First-principles data

When δ-Ni2Al3 (P-3m1) is calculated with DFT-PBEsol, the elastic stiffness coefficient c<sub>33</sub> is 302.7 GPa, the elastic stiffness coefficient c<sub>44</sub> is 93.83 GPa, the Poisson's ratio ν<sub>H</sub> in the Hill approximation is 0.233, the longitudinal wave speed c<sub>L</sub> in a polycrystal is 7.390 km/s, the polycrystalline transverse sound velocity is 4.360 km/s and the Debye characteristic temperature from elastic data is 604.2 K.
When Cd<sub>3</sub>Cu (P4/mmm) is calculated with DFT (LDA) (remark: doubtful), the density of states within about 0.2 eV of the Fermi energy is 0.375 states/eV per atom and the average electron speed at the Fermi level is 10.07 10⁵ m/s.
We ran r2SCAN+DMFT at 600 K with a fixed double counting on Y5ThCo3C6 (Imm2) (double counting: fixed, bands: r2scan, kelvin: 600) and found that its percentage of magnetic-ion-derived states at the poorer edge of the DMFT gap E<sub>g</sub>, reported as 0 if E<sub>g</sub> is zero or set by a wide band is 0.00 %.
When LaZnAsSe (R-3m) (at a temperature of 300 K) is calculated with r2SCAN+rVV10, the a-axis lattice thermal conductivity of a single 100 nm grain is 2.4 W/m·K, the b-axis lattice thermal conductivity of a single 100 nm grain is 2.4 W/m·K and the intragrain lattice thermal conductivity along c for a grain size of 100 nm is 0.43 W/m·K.
When Y3MgRh2 (Ibam) is calculated with DFT-r2SCAN, the zz component of the Mg electric-field-gradient tensor in its principal axis system is -3.26 ×10²¹ V/m², the (V<sub>xx</sub> − V<sub>yy</sub>)/V<sub>zz</sub> at the Mg site is 0.14, the Mg quadrupolar coupling constant C<sub>Q</sub> (absolute value) is 15.7 MHz, the max. NQR freq. (Mg) is 4.68 MHz, the zz component of the Rh electric-field-gradient tensor in its principal axis system is -8.39 ×10²¹ V/m² and the (V<sub>xx</sub> − V<sub>yy</sub>)/V<sub>zz</sub> at the Rh site is 0.45.
We ran DFT-r2SCAN on Ba<sub>4</sub>RhO<sub>6</sub> (R-3c) and found that its ΔE<sub>f</sub> is -2.39 eV/atom.
We ran DFT-r2SCAN on CaZrCu<sub>4</sub>Al<sub>2</sub> (P-6m2) and found that its shortest Cu–Al distance is 2.50 Å, its shortest Zr–Cu distance is 2.63 Å and its shortest Ca–Cu distance is 2.93 Å.
When Ca3Al2P4 (Pnnm) is calculated with DFT-r2SCAN, the ΔE<sub>f</sub> is -1.19 eV/atom.
We ran r2SCAN+rVV10 on F-43m ScAuSn(110) with a P2<sub>1</sub>/m HfSe<sub>3</sub>(001) overlayer and found that its interface separation energy is 1.17 J/m² and its shortest interatomic distance across the interface is 2.68 Å.
We ran optB88-vdW on TeSe2 (C2/m) (-1% uniaxial strain along [001]) and found that its mean atomic volume is 28.7 Å³/atom.
We ran DFT-r2SCAN on NaB(OH)<sub>4</sub> (P2<sub>1</sub>2<sub>1</sub>2<sub>1</sub>) and found that its largest component of the Pockels tensor is 0.67 pm/V, its maximum electro-optic figure of merit n³r is 2.29 pm/V and its largest electro-optic n³r normalised to the permittivity along the field is 0.38 pm/V.
When Ta₂WCN₂ (Pm) is calculated with DFT-r2SCAN, the electron-phonon coupling parameter is 0.150 and the electron mean free path λ (300 K) is 22.43 nm.
We ran r2SCAN+rVV10 on CsRbZrTe3 (C2/c) and found that its shortest Zr–Te distance is 2.75 Å, its shortest Rb–Te distance is 3.45 Å and its shortest Cs–Te distance is 3.90 Å.
When Ca<sub>2</sub>PdF<sub>6</sub> (P4<sub>2</sub>/mnm) is calculated with DFT-r2SCAN, the modulus of rigidity (G) is 21.6 GPa, the Young's modulus E is 59.3 GPa, the Poisson's ratio σ is 0.37, the crystallographic density D<sub>x</sub> is 3.63 g/cm³, the inverse volume compressibility is 73.8 GPa and the universal anisotropy index (5G_V/G<sub>R</sub> + K<sub>V</sub>/K<sub>R</sub> − 6) is 5.6.
We ran r2SCAN+U on Na3CrCl6 (P-31c) and found that its hydrostatic pressure coefficient of the energy gap is 5.4 meV/GPa, its calculated change in band gap per unit volumetric strain is -0.12 eV, its calculated dE_g^dir/d ln V is -0.16 eV, its volume scaling exponent of the magnetic moment is 0.06 and its inverse volume compressibility is 22.5 GPa.
We ran r2SCAN+D3(BJ)-ATM on CuAlO2 (I-42d) and found that its density of states within about 0.2 eV of the Fermi energy is 0.415 states/eV per atom.
We ran DFT-r2SCAN on YbBiGeO<sub>5</sub> (Pbca) and found that its zz component of the Bi electric-field-gradient tensor in its principal axis system is -51.0 ×10²¹ V/m², its (V<sub>xx</sub> − V<sub>yy</sub>)/V<sub>zz</sub> at the Bi site is 0.11, its Bi quadrupolar coupling constant C<sub>Q</sub> (absolute value) is 520 MHz, its max. NQR freq. (Bi) is 86.7 MHz, its zz component of the Ge electric-field-gradient tensor in its principal axis system is -3.85 ×10²¹ V/m² and its (V<sub>xx</sub> − V<sub>yy</sub>)/V<sub>zz</sub> at the Ge site is 0.82.
We ran r2SCAN+U on Bi<sub>2</sub>CuMnO<sub>6</sub> (C2/m) and found that its mean Bi Bader volume is 17.0 Å3, its mean Cu Bader volume is 10.1 Å3, its mean Mn Bader volume is 6.7 Å3 and its mean O Bader volume is 11.8 Å3.
We ran DFT-PBEsol on Ta3ZrN4 (P-6m2) and found that its density of states within about 0.2 eV of the Fermi energy is 0.272 states/eV per atom.
We ran DFT-r2SCAN on Nb6WIr (Amm2) and found that its resistivity × MFP, worst axis is 12.3 ×10⁻¹⁶ Ω m².
When the (0001) surface of 6H-perovskite Ba<sub>3</sub>FeIr<sub>2</sub>O<sub>9</sub> (outermost layer a half layer of Fe, subsurface 3 O) is calculated with DFT-r2SCAN, the isotropic surface stress f (tensile positive) is -0.8 N/m.
When CsVF<sub>6</sub> (R-3) is calculated with G0W0 with spin-orbit coupling, the calculated band gap is 6.83 eV.
We ran DFT-r2SCAN on NiAs-type TiAs and found that its a-axis plasma energy is 3.0 eV and its ω<sub>p</sub> (E ∥ c) is 4.3 eV.
We ran DFT-r2SCAN on cubic GaMo<sub>4</sub>S<sub>8</sub> and found that its Mo quadrupolar coupling constant C<sub>Q</sub> (absolute value) is 1.70 MHz and its max. NQR freq. (Mo) is 0.510 MHz.